First-principles data

Task: estimate the r²SCAN result for Zn3WN4 (I-42m).
Answer: cell volume 194.1 Å³ and number of atoms in the cell 16

Q: What does GGA-PBEsol give for K2CdGeSe4 (I-4)?
A: The cell volume is 479.2 Å³, the number of formula units Z is 2 and the volume per atom is 29.95 Å³.

Q: What does r²SCAN give for TmP (Fm-3m)?
A: The cell volume is 173.3 Å³ and the number of formula units Z is 4.

Task: estimate the r²SCAN result for CaTm5MgS8 (Cmc2_1).
Answer: cell volume (Z = 4) 1257 Å³

Task: estimate the r²SCAN result for Na2CrO4 (Fddd).
Answer: cell volume (Z = 8) 762.2 Å³

Q: What does r2SCAN+rVV10 give for Rb2PbO2 (P-1)?
A: The cell volume (Z = 4) is 489.2 Å³.

Q: What does r²SCAN give for Mg3ScAlN4 (P21/c)?
A: The cell volume (36 atoms) is 421.6 Å³.

Q: What does r²SCAN give for B4P2AsSb (R3m)?
A: The cell volume (hexagonal axes) is 329.9 Å³ and the number of formula units Z is 3.

Task: estimate the MACE-MPA-0 (machine-learned potential) result for Cu2InAlS4 (P-3m1).
Answer: cell volume (8 atoms) 167.7 Å³

Task: estimate the r²SCAN result for Ni2Pd4Cu (P1).
Answer: cell volume (Z = 2) 188.2 Å³

Q: What does r²SCAN give for CrPd12Sn3 (P4/mmm)?
A: The cell volume is 251.4 Å³ and the number of formula units Z is 1.

Task: estimate the r²SCAN result for Hf6RuBi2 (P-62m).
Answer: cell volume 195.6 Å³, number of formula units Z 1 and volume per atom 21.73 Å³

Q: What does GGA-PBE give for AgInAu2Sn (P3m1)?
A: The cell volume is 112.9 Å³ and the number of formula units Z is 1.

Task: estimate the GGA-PBEsol result for Mg3Mo2WRh6 (Cmmm).
Answer: cell volume 349.8 Å³ and number of formula units Z 2

Q: What does HSE give for CuAlCl4 (I-4)?
A: The cell volume (Z = 2) is 328.9 Å³ and the volume per atom is 27.40 Å³.

Q: What does r²SCAN give for HfZr3Au2 (P4mm)?
A: The cell volume is 125.6 Å³ and the number of formula units Z is 1.

Q: What does HSE06+D3(BJ) give for Lu2CCl2 (R-3m)?
A: The cell volume (hexagonal axes) is 295.1 Å³ and the number of formula units Z is 3.

Q: What does r²SCAN give for Sc4ZnGa (C2/m)?
A: The cell volume is 249.6 Å³ and the number of atoms in the cell is 12.

Q: What does optB88-vdW give for InF3 (R-3c)?
A: The cell volume (hexagonal axes, Z = 6) is 349.1 Å³.

Q: What does r²SCAN give for Sc4Ru3Pd (I41/amd)?
A: The cell volume is 532.9 Å³ and the number of atoms in the cell is 32.

Task: estimate the RPBE result for quartz (SiO2) (P3_221).
Answer: cell volume 125.4 Å³ and number of formula units Z 3

Q: What does r2SCAN+rVV10 give for AuAsS (Pca2_1)?
A: The cell volume (12 atoms) is 262.3 Å³ and the volume per atom is 21.86 Å³.

Q: What does r²SCAN give for Ga5O6 (P2_1/m)?
A: The cell volume (Z = 2) is 266.0 Å³.

Q: What does r²SCAN give for V3NbHf2N6 (P3m1)?
A: The cell volume (Z = 1) is 120.7 Å³.

Q: What does r2SCAN+rVV10 give for Na2CdSnSe4 (I-4)?
A: The cell volume is 471.8 Å³ and the number of formula units Z is 2.

Q: What does HSE give for Sc3Pt2Ga (P4/mmm)?
A: The cell volume (6 atoms) is 108.4 Å³.

Q: What does r²SCAN give for Mg2VO4 (P21/m)?
A: The cell volume is 289.8 Å³ and the number of formula units Z is 4.

Q: What does r2SCAN+rVV10 give for SrPb2SnTe4 (P4/mmm)?
A: The cell volume (8 atoms) is 275.8 Å³.

Q: What does r2SCAN+U give for Mn3SiS2F6 (C2)?
A: The cell volume is 341.3 Å³, the number of formula units Z is 2 and the volume per atom is 14.22 Å³.

Task: estimate the LDA result for Sc2As (P-62m).
Answer: cell volume 168.8 Å³ and number of formula units Z 3

Q: What does GGA-PBEsol give for ordered BeGe0.5Si0.5As2 (Fmm2)?
A: The cell volume (32 atoms) is 616.7 Å³ and the volume per atom is 19.27 Å³.

Task: estimate the r2SCAN+U result for Mn2CrTcO6 (P1).
Answer: cell volume (10 atoms) 105.5 Å³